Computed values

AuLi₂AsO₄ (space group #111) by SevenNet-l3i5 (machine-learned potential) => unit cell volume 105.0 Å³, number of formula units Z 1
V₃C₂F (space group #115) by PBE => volume of the unit cell (Z = 1) 62.35 Å³
CsNbWO₆ (space group #74) by PBEsol => volume of the unit cell 560.7 Å³, number of atoms in the cell 36
Rb5Li6B11O22 (space group C2) by r²SCAN+D4 => unit cell volume (Z = 2) 1076 Å³
YFe₆Ge₆ (space group #191) by r2SCAN => cell volume (Z = 1) 185.8 Å³
Co₂P₂SeS (space group #4) by PET-OMat-S (machine-learned potential) => unit cell volume (12 atoms) 166.9 Å³
Co₅V₂O₈(OH)₄ (space group #12) by r²SCAN+U => unit cell volume 450.3 Å³, number of formula units Z 2
ZnAlSbTe (space group #160) by r²SCAN+rVV10 => unit cell volume (hexagonal axes, 12 atoms) 344.2 Å³, volume per atom 28.68 Å³
MgCdGe₂P₄ (space group #82) by HSE06 => cell volume V 355.7 Å³, number of atoms in the cell 16
PtHg₂ (space group #123) by vdW-DF2 => volume of the conventional unit cell 76.33 Å³, number of atoms in the cell 3
InGaS₂ (space group #123) by PBEsol => unit cell volume 79.09 Å³, number of formula units Z 1
RbCu₂I₃ (space group #63) by r²SCAN+rVV10 => unit cell volume (24 atoms) 793.2 Å³
EuGe2-type BaSi₂ by r²SCAN+D3(BJ) => conventional cell volume (3 atoms) 75.27 Å³, volume per atom 25.09 Å³
Hg3AsSe4Cl (space group P63mc) by rev-vdW-DF2 => unit cell volume (18 atoms) 489.1 Å³
BeAl2Ta2O9 (space group R-3c) by r2SCAN => cell volume V (hexagonal axes) 808.1 Å³, number of atoms in the cell 84
Sc₂Al₃B₃N₈ (space group #6) by PET-OMat-S+D3(BJ) (machine-learned potential) => cell volume (16 atoms) 151.0 Å³